Simulation summary

r2SCAN meta-GGA run on β-cristobalite SiO2 [I-42d], +3% biaxial strain in the (001) plane, other dimensions held finished: ΔE vs. the undeformed cell = 3.088 meV atom⁻¹, average in-plane normal stress (+ tensile, − compressive) = 1.357 GPa
GGA-PBE run on zinc oxide (ZnO), biaxial ε∥ = +3%, (11-20) plane finished: ΔE vs. the undeformed cell = 12.79 meV atom⁻¹, average in-plane normal stress (+ tensile, − compressive) = 5.699 GPa
PET-MAD-S 1.6 (machine-learned potential) run on indium aluminum nitride (InAl2N3) [Cc], biaxial ε∥ = -0.75%, (010) plane finished: ΔE vs. the undeformed cell = 1.485 meV atom⁻¹, average in-plane normal stress (+ tensile, − compressive) = -2.660 GPa
rev-vdW-DF2 run on graphite (C) [P63/mmc], uniaxial strain ε = -4.5% along [11-20] finished: ΔE vs. the undeformed cell = 61.04 meV atom⁻¹, uniaxial stress (+ tensile, − compressive) = -51.40 GPa
GGA-PBEsol run on rhodium gallium arsenide (Rh5Ga2As) [Pbam], biaxial ε∥ = +1.5%, (100) plane (remark: doubtful) finished: ΔE vs. the undeformed cell = 5.486 meV atom⁻¹
rigid-ion Morse (force field) run on hexagonal Gd2O3 [P-3m1], biaxial ε∥ = -1%, (0001) plane finished: ΔE vs. the undeformed cell = 1.803 meV atom⁻¹, average in-plane normal stress (+ tensile, − compressive) = -1.977 GPa
PET-MAD-S 1.6 (machine-learned potential) run on B2AsSb [P-4m2], biaxial ε∥ = +3.6%, (001) plane finished: ΔE vs. the undeformed cell = 28.39 meV atom⁻¹, average in-plane normal stress (+ tensile, − compressive) = 7.599 GPa
GGA-PBEsol run on γ-CuBr [F-43m], +3% biaxial strain in the (001) plane, other dimensions held finished: ΔE vs. the undeformed cell = 12.34 meV atom⁻¹, average in-plane normal stress (+ tensile, − compressive) = 2.956 GPa
rigid-ion Morse (force field) run on lithium oxide (Li2O) [Fm-3m], biaxial ε∥ = +1%, (001) plane finished: ΔE vs. the undeformed cell = 0.855 meV atom⁻¹, average in-plane normal stress (+ tensile, − compressive) = 1.657 GPa
PET-MAD-S 1.6 (machine-learned potential) run on rock-salt ScN [Fm-3m], +2.4% uniaxial strain along [110], other dimensions held finished: ΔE vs. the undeformed cell = 7.991 meV atom⁻¹, uniaxial stress (+ tensile, − compressive) = 9.360 GPa
AM05 run on c-BAs, biaxial ε∥ = +1.2%, (110) plane finished: ΔE vs. the undeformed cell = 4.214 meV atom⁻¹, average in-plane normal stress (+ tensile, − compressive) = 4.114 GPa
PET-MAD-S 1.6 (machine-learned potential) run on platinum silicide (Pt2Si) [I4/mmm], biaxial ε∥ = -3%, (001) plane (remark: doubtful) finished: ΔE vs. the undeformed cell = 3.976 meV atom⁻¹, average in-plane normal stress (+ tensile, − compressive) = -2.929 GPa